Simulation summary

Task: estimate the r2SCAN meta-GGA result for the (201) surface of FeAl2B2 [P4/mbm].
Answer: molecular H2O adsorption energy (DFT, r2SCAN) -0.44 eV

Q: What does r2SCAN meta-GGA give for Fe12NdB6 (02-21) [R-3m]?
A: The molecular H2O adsorption energy (DFT, r2SCAN) is -0.84 eV.

Task: estimate the r2SCAN meta-GGA result for the (0001) face of gray antimony (Sb).
Answer: molecular H2O adsorption energy (DFT, r2SCAN) -0.12 eV